First-principles data

HfTi6Sn4 [R-3m], (10-11) surface, ending in Sn over 2 Ti
functional: DFT (r2SCAN)
work function: 4.1 eV

IrCo5Al6(010) surface [Cmmm, orthorhombic], thickness t = 18.2 Å
functional: DFT (r2SCAN)
work function: 4.9 eV

CrV3Se6(30-2) surface [P-1, triclinic], CrV3Se6-terminated, with CrV3Se6 beneath
functional: DFT (r2SCAN)
work function: 5.3 eV

CaCu5-type YFe5 [P6/mmm], (10-11) surface, ending in half a plane of Fe over Fe and Fe
functional: DFT (r2SCAN)
work function: 3.8 eV

Y5BeS4(110) surface [I4/m, tetragonal]
functional: DFT (r2SCAN)
work function: 2.6 eV

sylvanite AgAuTe4(102) surface, terminated by 2 Te, with AgAu beneath
functional: r2SCAN+rVV10
work function: 5.2 eV

Sc2HfAu6 [I4/mmm], (116) surface
functional: DFT (PBEsol)
work function: 3.7 eV

Ni3N [P6322], (0001) surface, ending in 3 Ni over N
functional: DFT (r2SCAN)
work function: 5.2 eV